DFT results

Calculations on Ca3In4Al2 (space group C2/m, no. 12) with r²SCAN yield a ΔE_hull of 77 meV atom⁻¹, a cohesion energy of 3.00 eV atom⁻¹, a total DOS at the Fermi energy of 0.42 per eV per atom, a band value of the electronic specific heat coefficient of 8.91 mJ/(mol K²) and a density ρ of 4.52 g/cm3. Calculations on MgHfP2 (space group R-3m) with r²SCAN yield a ΔE_hull of 18 meV atom⁻¹, a cohesion energy of 4.77 eV atom⁻¹, a total DOS at the Fermi energy of 0.13 per eV per atom, a band value of the electronic specific heat coefficient of 1.24 mJ/(mol K²), a density ρ of 5.86 g/cm3 and a formation energy with SOC of -1.058 eV atom⁻¹. Calculations on NiAuSb (space group F-43m, no. 216) with r²SCAN yield a ΔE_hull of 100 meV atom⁻¹, a cohesion energy of 3.61 eV atom⁻¹, a total DOS at the Fermi energy of 0.52 per eV per atom, a band value of the electronic specific heat coefficient of 3.66 mJ/(mol K²), a density ρ of 11.42 g/cm3 and a formation energy with SOC of -0.068 eV atom⁻¹. With r2SCAN+rVV10, we obtain for Cs3Hg2SnBr9 (space group P-3m1, no. 164) a ΔE_hull of 34 meV atom⁻¹, a cohesion energy of 2.62 eV atom⁻¹, a total DOS at the Fermi energy of 0.07 per eV per atom, a band value of the electronic specific heat coefficient of 2.4 mJ/(mol K²), a density ρ of 5.15 g/cm3 and a formation energy with SOC of -1.241 eV atom⁻¹.